Calculated properties

Task: estimate the DFT (r2SCAN) result for orthorhombic Ir3Ni3Nb2 (Pmmm, No. 47).
Answer: Nb 4d projected DOS at the Fermi level (states/eV per Nb atom) 0.19, Ni 3d projected DOS at the Fermi level (states/eV per Ni atom) 0.45 and Ir 5d projected DOS at the Fermi level (states/eV per Ir atom) 0.46

Q: What does DFT (r2SCAN) give for orthorhombic Sn2AgSe3 (Immm, No. 71) (remark: metallic, and in good metals electrons carry most of the heat)?
A: The B/G is 2.62, the speed of sound (longitudinal) is 3.74 km s⁻¹, the transverse sound velocity is 1.88 km s⁻¹, the mean sound velocity v_m is 2.11 km s⁻¹, the T_D is 216 K and the minimum lattice thermal conductivity κ_min is 0.50 W m-1 K-1.

Task: estimate the DFT (r2SCAN) result for Ag2AuSn4 (C2/m).
Answer: lightness in the CIE L*a*b* color space 89, a* (CIELAB colour) 0.00, colour coordinate b* 1 and CIE 1976 a,b chroma 1

Q: What does DFT (r2SCAN) give for rhombohedral PtCu3O6 (R3, No. 146) (at 300 K)?
A: The cutoff frequency for 50% of the phonon heat transport is 69 cm^-1 and the cutoff frequency for 90% of the phonon heat transport is 169 cm^-1.

Q: What does r2SCAN+rVV10 give for C11H11AgN2O3S (P-1)?
A: The B/G is 2.91, the speed of sound (longitudinal) is 3.64 km s⁻¹, the transverse sound velocity is 1.77 km s⁻¹, the mean sound velocity v_m is 1.99 km s⁻¹, the T_D is 277 K and the minimum lattice thermal conductivity κ_min is 0.88 W m-1 K-1.

Task: estimate the r2SCAN+rVV10 shifted to the HSE06 gap result for AcSeCl (Pnma).
Answer: calculated absorption onset energy minus bandgap 0.73 eV, energy at which direct absorption first reaches 10 per micrometre 4.47 eV, optical absorption coefficient for vertical transitions at a wavelength of 589 nm 0.00 per μm and limiting efficiency of a 0.5-micrometre-thick solar cell based on the direct absorption spectrum 2.6 %

Task: estimate the DFT-PBEsol result for rhombohedral AgSr2O2Br (R-3m, No. 166).
Answer: formation energy -2.07 eV atom⁻¹

Task: estimate the PET-OMat-S (machine-learned potential) result for rhombohedral CdCN2 (cadmium cyanamide) (R-3m, No. 166) (+4.5% shear strain between [0001] and [11-20]).
Answer: min. optical phonon freq. at Γ (imag. as negative) 165.3 cm^-1